Formula, Space group, Case, Functional, Remark, Result
tetragonal AcAg4Cd2, I4/mmm, -, r²SCAN, -, unscreened plasma energy of free electrons 5.04 eV; least unscreened plasma energy over polarisations 4.88 eV; lowest plasmon 7.22 eV; plasmonic quality −ε1/ε2 at 633 nm 0.70; sunlight absorbed by an opaque piece 33 %; daylight through a 10 nm film 32 %
cubic Y3MgN, Pm-3m, -, r²SCAN, -, unscreened plasma energy of free electrons 1.79 eV; lowest plasmon 7.55 eV; sunlight absorbed by an opaque piece 55 %; daylight through a 10 nm film 29 %; mean interband ε2 from 800 to 2500 nm 19
triclinic Ba3P4O13, P-1, "(10-1) surface, Ba-terminated, with Ba and O beneath, from the bulk band edges", r²SCAN, -, surface electron affinity -0.41 eV
trigonal Pt3TeSSe4, P3m1, biaxially strained by -1% in the (0001) plane, r²SCAN+D3(BJ), -, "density of states within about 0.2 eV of the Fermi level 0.172 states/eV per atom; energy relative to the unstrained cell 2.135 meV/atom; mean in-plane stress, positive in tension -1.626 GPa"
hexagonal Ru(10-10)/cubic GaP(100) junction, -, -, r²SCAN+rVV10, -, shortest distance across 2.28 Å; interface dipole -0.62 eV
tetragonal Ti4NbRh3, P4/mmm, -, r²SCAN, -, interband ε2 (0.5 eV) 85; interband ε2 (0.75 eV) 60; interband ε2 (1 eV) 48; interband ε2 (1.25 eV) 37; interband ε2 (1.5 eV) 25; interband ε2 (2 eV) 18
Pd7GaTe2, I4/mmm, -, r²SCAN, -, "electrons per atom (filled shells, Te 5s) 1.7; band centre from the Fermi level (filled shells, Te 5s) -12.81 eV; electrons per atom (filled shells, Te 5p) 4.1; band centre from the Fermi level (filled shells, Te 5p) -4.77 eV"
In2GaAl3As6, P3m1, -, PBEsol, -, volume 24.5 Å³/atom
WRuCoNi, Pmmm, "+3% biaxial strain in the (001) plane, other dimensions held", PET-OMat-S (machine-learned potential), -, lowest optical phonon at the zone centre (negative if imaginary) 70.55 cm⁻¹
rhombohedral ZrSnS2, R-3m, -, r²SCAN, -, calculated band gap with spin-orbit coupling 0.00 eV
Sc2CuZn, Fm-3m, -, r²SCAN, -, volume 17.7 Å³/atom
orthorhombic ordered Mg0.5Hg0.5Te, Pmn21, -, r²SCAN+rVV10, -, shear modulus 13.1 GPa; Young's modulus 35.4 GPa; Poisson ratio 0.35; density 5.86 g/cm³; hydrostatic bulk modulus 40.5 GPa; universal anisotropy index 1.1
triclinic Ge2O3F2, P-1, at a temperature of 600 K, r²SCAN, -, lattice thermal conductivity within one 100 nm grain (a) 3.5 W/(m K); lattice thermal conductivity within one 100 nm grain (b) 4.0 W/(m K); lattice thermal conductivity within one 100 nm grain (c) 3.5 W/(m K)
tetragonal Si5CGe4, I-4m2, P = 3 GPa, MACE-MPA-0 (machine-learned potential), -, lowest optical phonon at the zone centre (negative if imaginary) 73.08 cm⁻¹
kröhnkite-type Na2Mn(SO4)2·2H2O, -, -, r²SCAN+U, -, elastic constant (C11) 77.1 GPa; elastic constant (C12) 28.7 GPa; elastic constant (C13) 39.4 GPa; elastic constant (C22) 69.0 GPa; elastic constant (C23) 25.5 GPa; elastic constant (C33) 77.3 GPa
orthorhombic InSn5, Cmmm, -, r²SCAN, -, "electrons per atom (filled shells, In 5s) 1.4; band centre from the Fermi level (filled shells, In 5s) -4.48 eV; electrons per atom (filled shells, In 5p) 1.7; band centre from the Fermi level (filled shells, In 5p) -4.24 eV; electrons per atom (filled shells, Sn 5s) 1.7; band centre from the Fermi level (filled shells, Sn 5s) -6.52 eV"
triclinic MgMn2Sb4O12, P1, -, r²SCAN+U, -, calculated band gap 1.86 eV
monoclinic KNaPaTe3, P21/m, -, r²SCAN+rVV10 shifted to the HSE06 gap, -, refractive index at long wavelengths 2.38; electronic permittivity 5.68; refractive index at 589 nm 2.59; birefringence at long wavelengths 0.158; birefringence at 589 nm 0.257; onset of direct absorption at 1 per μm 2.14 eV
tetragonal YbPd2Si2, I4/mmm, -, r²SCAN, -, interband ε2 (0.5 eV) 74; interband ε2 (0.75 eV) 47; interband ε2 (1 eV) 38; interband ε2 (1.25 eV) 26; interband ε2 (1.5 eV) 18; interband ε2 (2 eV) 12
H-phase Ti2AlN(0001)/monoclinic LaNbO4(22-1), -, -, r²SCAN+rVV10 with HSE06 band edges, this method failed a lab check: a barrier's change between two metals on one substrate, electron barrier 1.11 eV; hole barrier 4.15 eV
tetragonal Zr2Pd3Cu, P4mm, "(110) surface, Zr2Pd3Cu-terminated, with Zr2Pd3Cu beneath", r²SCAN, -, surface energy 1.57 J/m2
trigonal La2Rh3PdSn2, P3m1, -, r²SCAN, -, interband ε2 (0.5 eV) 76; interband ε2 (0.75 eV) 29; interband ε2 (1 eV) 20; interband ε2 (1.25 eV) 17; interband ε2 (1.5 eV) 16; interband ε2 (2 eV) 15
monoclinic MnICl3, P21/c, -, r²SCAN+U+rVV10, -, calculated band gap 0.00 eV
tetragonal Cu4RuAl5, P4/mmm, -, r²SCAN, -, volume 13.0 Å³/atom